Cu₂HgGeSe₂S₂ [Fmm2] / r²SCAN+SOC (remark: The undoped crystal's own electrons and holes change the coefficient by 10 μV/K or more up to 10¹⁸ per cm³ at 300 K, up to 10¹⁹ at 600 K and up to 10²⁰ at 900 K, and the second set's often at heavier doping and lower temperature too. Those values, of which some even have their sign reversed, hang on the gap, and on giving electrons and holes the same relaxation time. r2SCAN usually makes a gap too narrow. HSE06 gives these bands a gap of 0.81 eV) / 300 K thermoelectric power (TEP) without doping -248 μV K⁻¹ / 600 K thermoelectric power (TEP) without doping -121 μV K⁻¹ / 900 K thermoelectric power (TEP) without doping -100 μV K⁻¹
Ta3Ga2 [P4/mbm] / HSE06+SOC / Sa (undoped, 300 K) 5 μV K⁻¹ / Sa (undoped, 600 K) 10 μV K⁻¹ / Sa (undoped, 900 K) 14 μV K⁻¹ / c-axis Seebeck coefficient αc (undoped, T = 300 K) 9 μV K⁻¹ / c-axis Seebeck coefficient αc (undoped, T = 600 K) 18 μV K⁻¹ / c-axis Seebeck coefficient αc (undoped, T = 900 K) 26 μV K⁻¹
KLi₂As [Pmmn] / HSE06+SOC / Sa (undoped, 900 K) 272 μV K⁻¹ / thermopower S (undoped, b direction, 900 K) -530 μV K⁻¹ / c-axis Seebeck coefficient αc (undoped, T = 900 K) -860 μV K⁻¹
TiBe [Pm3̄m] / HSE06+SOC / 300 K thermoelectric power (TEP) without doping 25 μV K⁻¹ / 600 K thermoelectric power (TEP) without doping 38 μV K⁻¹ / 900 K thermoelectric power (TEP) without doping 31 μV K⁻¹
Sn₄Te₃Se [Cmmm] / r²SCAN+SOC (remark: The undoped crystal's own electrons and holes change the coefficient by 10 μV/K or more up to 10¹⁹ per cm³ at 300 K, up to 10¹⁹ at 600 K and up to 10²⁰ at 900 K, and the second set's often at heavier doping and lower temperature too. Those values, of which some even have their sign reversed, hang on the overlap, and on giving electrons and holes the same relaxation time. r2SCAN can close a real gap. HSE06 gives these bands no gap) / Sa (undoped, 300 K) -30 μV K⁻¹ / Sa (undoped, 600 K) 23 μV K⁻¹ / Sa (undoped, 900 K) 61 μV K⁻¹ / thermopower S (undoped, b direction, 300 K) -73 μV K⁻¹ / thermopower S (undoped, b direction, 600 K) -18 μV K⁻¹ / thermopower S (undoped, b direction, 900 K) 30 μV K⁻¹
wurtz-kesterite Ag₂CdSnS₄ / HSE06+SOC / intrinsic thermopower along the most conductive direction at 900 K -674 μV K⁻¹ / undoped Seebeck coefficient along the second-best conducting direction at 900 K -679 μV K⁻¹ / undoped Seebeck coefficient along the third-best conducting direction at 900 K -674 μV K⁻¹